r2SCAN+rVV10 predicts that Pu3BiK4S8 (R-3m, No. 166) has an average atomic basin volume of potassium from Bader analysis of 20.9 Å³, an average atomic basin volume of bismuth from Bader analysis of 22.3 Å³, an average atomic basin volume of plutonium from Bader analysis of 20.8 Å³ and an average atomic basin volume of sulfur from Bader analysis of 32.5 Å³.
r2SCAN meta-GGA predicts that Sm3OSF5 (Pm) has a formation energy of -4.07 eV per atom.
r2SCAN+U predicts that the (11-20) surface of Mn2BaF6 (P-31m, No. 162) (terminated by 2 F, with F beneath) has an out-of-plane displacement of outer fluorine atoms (positive away from the slab centre) of -0.22 angstrom.
r2SCAN with spin–orbit coupling gives V2MnAgO7 (C2, No. 5) a magnetocrystalline anisotropy constant of 0.75 MJ/m³, a MAE of 0.67 meV per magnetic atom, an anisotropy field of 5.8 T, a hardness parameter κ of 2.99, a theoretical limit of the magnetic energy product (BH)_max of 21 kJ/m³ and a spin part of the magnetisation of 0.33 T.